Compound & Symmetry & Theory & Result \\
\hline
magnesium nickel fluoride MgNi$_{2}$F$_{6}$ & P4$_{2}$/mnm & r²SCAN+rVV10 & unit cell volume (Z = 2) 195.7 Å³ \\
BPH & Cm & HSEsol & unit cell volume 799.2 Å³; number of atoms in the cell 72 \\
Br2ICl & C2/m & r²SCAN+D3(BJ) & unit cell volume 524.2 Å³; number of formula units Z 4 \\
Y3Mg2Ir3Zn & Amm2 & r2SCAN & volume of the conventional unit cell 358.2 Å³; number of formula units Z 2; volume per atom 19.90 Å³ \\
W$_{2}$BiSe$_{4}$Br$_{3}$ & P312 & r2SCAN & cell volume 560.2 Å³; number of formula units Z 2 \\
PbSiGe2 & P3m1 & PBE & unit-cell volume 218.3 Å³; number of atoms in the cell 8 \\
TiMnRhGe & F-43m & SCAN & cell volume V 209.2 Å³; number of atoms in the cell 16 \\
NiZrSiAs & P4/nmm & r2SCAN & unit cell volume 124.7 Å³; number of atoms in the cell 8; volume per atom 15.59 Å³ \\
cubic perovskite CsGeI$_{3}$ & - & r2SCAN & cell volume V 208.3 Å³; number of formula units Z 1 \\
ferroelectric TaLiO$_{3}$ & R3c & vdW-DF2 & unit cell volume (hexagonal axes, Z = 6) 335.4 Å³; volume per atom 11.18 Å³ \\
Y2SiAlC & P4/mmm & r2SCAN & unit cell volume (Z = 1) 94.71 Å³ \\
CuLi$_{4}$NBrCl & Imm2 & PBEsol & unit cell volume 257.4 Å³; number of atoms in the cell 16; volume per atom 16.08 Å³ \\
lanthanum rhodium hydride LaRhH$_{3}$ & Pm$\bar{3}$m & r2SCAN & unit-cell volume (Z = 1) 54.40 Å³; volume per atom 10.88 Å³ \\
intermetallic Zr$_{8}$Rh & I4/mmm & r2SCAN & conventional cell volume (18 atoms) 389.0 Å³; volume per atom 21.61 Å³ \\
barium mercury sulfide BaHgS$_{2}$ & Pmc2$_{1}$ & r²SCAN+rVV10 & cell volume (16 atoms) 444.6 Å³ \\
intermetallic TaRu$_{2}$Cu & I$\bar{4}$m2 & r²SCAN+rVV10 & unit cell volume 111.6 Å³; number of atoms in the cell 8; volume per atom 13.95 Å³ \\